DFT results

Pd3ZnZr8 (No. 123) by DFT (r2SCAN) -> Zr 4d PDOS at EF (states/eV/Zr atom) 0.63, Pd 4d PDOS at EF (states/eV/Pd atom) 0.22, Zn 3d PDOS at EF (states/eV/Zn atom) 0.011
GaPt5Zn4 (No. 123) by DFT (r2SCAN) -> Pt 5d PDOS at EF (states/eV/Pt atom) 0.18, Zn 3d PDOS at EF (states/eV/Zn atom) 0.008, Ga 4s PDOS at EF (states/eV/Ga atom) 0.032, Ga 4p PDOS at EF (states/eV/Ga atom) 0.21
GaIrNi (No. 12) by DFT (r2SCAN) -> Ni 3d PDOS at EF (states/eV/Ni atom) 0.62, Ir 5d PDOS at EF (states/eV/Ir atom) 0.50, Ga 4s PDOS at EF (states/eV/Ga atom) 0.021, Ga 4p PDOS at EF (states/eV/Ga atom) 0.12
La2P3Rh4Sc (No. 115) by DFT (r2SCAN) -> La 5d PDOS at EF (states/eV/La atom) 0.71, La 4f PDOS at EF (states/eV/La atom) 0.093, Sc 3d PDOS at EF (states/eV/Sc atom) 0.69, Rh 4d PDOS at EF (states/eV/Rh atom) 0.56, P 3p PDOS at EF (states/eV/P atom) 0.30
LaAg5Se4 (Immm) by DFT (r2SCAN) -> Ag 4d PDOS at EF (states/eV/Ag atom) 0.002, La 5d PDOS at EF (states/eV/La atom) 0.00, La 4f PDOS at EF (states/eV/La atom) 0.00, Se 4p PDOS at EF (states/eV/Se atom) 0.005
CrPd3Pt12 (No. 123) by DFT (r2SCAN) -> Cr 3d PDOS at EF (states/eV/Cr atom) 1.47, Pd 4d PDOS at EF (states/eV/Pd atom) 1.70, Pt 5d PDOS at EF (states/eV/Pt atom) 1.57
AgCaGaSr (No. 216) by DFT (r2SCAN) -> Sr 4d PDOS at EF (states/eV/Sr atom) 0.60, Ca 3d PDOS at EF (states/eV/Ca atom) 0.40, Ag 4d PDOS at EF (states/eV/Ag atom) 0.071, Ga 4s PDOS at EF (states/eV/Ga atom) 0.017, Ga 4p PDOS at EF (states/eV/Ga atom) 1.40
Y3Zn (Cmcm) by DFT (r2SCAN) -> Y 4d PDOS at EF (states/eV/Y atom) 0.83, Zn 3d PDOS at EF (states/eV/Zn atom) 0.011